Calculated properties

- CoAuO2 [P63/mmc]: r2SCAN+U Co RMS displacement per axis at 298 K 0.051 Å, Au RMS displacement per axis at 298 K 0.064 Å, O RMS displacement per axis at 298 K 0.063 Å
- ZrTiMnIr [F-43m, #216]: DFT-r2SCAN bulk modulus 202 GPa
- C2/m Ga$_2$O$_3$(100) deposited on I-42d CdSnP$_2$(100), coincidence cell 2: r2SCAN+rVV10 work per unit area to separate the interface into two free surfaces 0.114 J/m^2, shortest interatomic distance across the interface 1.72 Å, interfacial dipole -0.330 eV
- Fe$_3$Co$_2$PdNi$_6$ [Pmm2, #25]: EAM (force field) (remark: without LO-TO splitting) highest Γ-point phonon frequency 302 1/cm
- Tl$_2$Ag$_2$TiSe$_4$ [C222, #21]: r2SCAN+rVV10 minimum Ti–Se interatomic distance 2.43 Å, minimum Ag–Se interatomic distance 2.62 Å, minimum Tl–Se interatomic distance 3.36 Å
- Ag3AsO4 [R3c]: r2SCAN+SOC (remark: The undoped crystal's own electrons and holes change the coefficient by 10 μV/K or more up to 10¹⁸ per cm³ at 300 K, up to 10²⁰ at 600 K and up to 10²⁰ at 900 K, and the second set's often at heavier doping and lower temperature too. Those values, of which some even have their sign reversed, hang on the gap, and on giving electrons and holes the same relaxation time. r2SCAN usually makes a gap too narrow. HSE06 gives these bands a gap of 1.40 eV) intrinsic carrier density at 300 K 3.8e+16 cm^-3, intrinsic carrier density at 600 K 4.1e+18 cm^-3, intrinsic carrier density at 900 K 2.4e+19 cm^-3
- non-crystalline La$_{0.54}$Si$_{0.46}$O$_{1.53}$N$_{0.133}$: DFT-r2SCAN (remark: a learned potential made the glass) per-atom formation energy -3.219 eV/atom
- BaCaAsI [R3m, #160]: r2SCAN+rVV10 shifted to the HSE06 gap refractive index perpendicular to the c axis at 589 nm 2.83, refractive index n$_c$ at 589 nm 2.73